AFQMC on cohesion (with the RPA's size correction) gives GaSiAs (space group Imm2) an atomisation energy per atom calculated with AFQMC of 3.78 eV per atom and a correlation fraction of the cohesive energy (E$_{coh}$^corr/E$_{coh}$) of 45.3 %. AFQMC on cohesion (with the RPA's size correction) gives K4BeAs2 (space group R-3m) an atomisation energy per atom calculated with AFQMC of 2.35 eV per atom and a correlation fraction of the cohesive energy (E$_{coh}$^corr/E$_{coh}$) of 43.3 %.